DFT results

| crystal | space group | functional | result |
|---|---|---|---|
| LiSrPaSe4 (lithium strontium protactinium selenide) | Imma, #74 | r²SCAN+rVV10 | average net Bader charge per Li atom 0.90 e; average net Bader charge per Sr atom 1.52 e; average net Bader charge per Pa atom 2.17 e; average net Bader charge per Se atom -1.15 e |
| La3IrSi2 (lanthanum iridium silicide) | Pnma, #62 | r2SCAN | N(EF) 0.32 per eV per atom |